Computed values

Task: estimate the PET-MAD-S 1.6 (machine-learned potential) result for Sc2HfPt2 (P-3m1).
Answer: volume of the unit cell (5 atoms) 101.8 Å³

Task: estimate the r2SCAN+rVV10 result for tetragonal Ba2ZrTiN4 (#99).
Answer: volume of the unit cell 135.7 Å³ and number of formula units Z 1

Q: What does r²SCAN give for trigonal Cd3PbS3Te (#156)?
A: The volume of the unit cell is 240.7 Å³ and the number of formula units Z is 1.

Q: What does r²SCAN give for orthorhombic Y12Si24N43 (#35)?
A: The volume of the unit cell (Z = 2) is 1877 Å³.

Task: estimate the r²SCAN result for η-Ti3N2.
Answer: volume of the unit cell (hexagonal axes) 167.2 Å³ and number of formula units Z 3

Q: What does r2SCAN+rVV10 give for cubic ThTe (#221)?
A: The volume of the unit cell (Z = 1) is 56.86 Å³ and the volume per atom is 28.43 Å³.

Task: estimate the r²SCAN result for cubic Ir7Al6Si8 (#229).
Answer: volume of the unit cell 624.1 Å³ and number of formula units Z 2

Task: estimate the LDA result for orthorhombic InGa2As2Sb (#44).
Answer: volume of the unit cell 308.7 Å³, number of atoms in the cell 12 and volume per atom 25.72 Å³

Task: estimate the MACE-MPA-0 (machine-learned potential) result for orthorhombic VIn2Ga2 (#69).
Answer: volume of the unit cell (Z = 4) 440.1 Å³

Task: estimate the PBEsol result for HfPtZn (Pnma).
Answer: volume of the unit cell 201.8 Å³, number of formula units Z 4 and volume per atom 16.82 Å³

Q: What does PBE+D3 give for tetragonal ordered CsSn0.5Ge0.5Cl3 (#123)?
A: The volume of the unit cell (10 atoms) is 326.9 Å³ and the volume per atom is 32.69 Å³.

Task: estimate the r²SCAN result for Sc2Rh4Zn2B (I4/mmm).
Answer: volume of the unit cell 255.1 Å³ and number of formula units Z 2

Q: What does r²SCAN give for tetragonal CaYS2 (#123)?
A: The volume of the unit cell is 87.08 Å³ and the number of formula units Z is 1.

Q: What does optB86b-vdW give for orthorhombic Fe3CoPt3Ni5 (#25)?
A: The volume of the unit cell is 146.2 Å³ and the number of formula units Z is 1.

Q: What does r2SCAN+rVV10 give for monoclinic NaAgSc2O4 (#10)?
A: The volume of the unit cell (8 atoms) is 95.76 Å³.

Task: estimate the PET-OMAD-S (machine-learned potential) result for tetragonal SnAl7 (#123).
Answer: volume of the unit cell 140.1 Å³ and number of atoms in the cell 8

Task: estimate the r²SCAN result for hexagonal Lu5Ge3 (#193).
Answer: volume of the unit cell 364.2 Å³ and number of atoms in the cell 16

Q: What does PBEsol give for monoclinic ordered In0.4Ga0.6As0.8P0.2 (#8)?
A: The volume of the unit cell is 483.4 Å³ and the number of atoms in the cell is 20.

Q: What does PET-OMAD-S (machine-learned potential) give for zinc-blende AlP (F-43m)?
A: The volume of the unit cell (8 atoms) is 163.7 Å³ and the volume per atom is 20.47 Å³.

Task: estimate the r²SCAN result for B1 NpS.
Answer: volume of the unit cell (8 atoms) 173.7 Å³

Task: estimate the PET-OMat-S (machine-learned potential) result for Zr2MoGe2 (P4/mbm).
Answer: volume of the unit cell 180.3 Å³ and number of formula units Z 2

Task: estimate the PBEsol result for orthorhombic Au5Cu (#65).
Answer: volume of the unit cell 193.9 Å³ and number of formula units Z 2

Task: estimate the r²SCAN result for hexagonal TbPtP (#187).
Answer: volume of the unit cell 57.21 Å³ and number of atoms in the cell 3

Q: What does PET-MAD-S 1.6+D3(BJ) (machine-learned potential) give for monoclinic Sn2HfGeN4 (#8)?
A: The volume of the unit cell is 241.7 Å³ and the number of atoms in the cell is 16.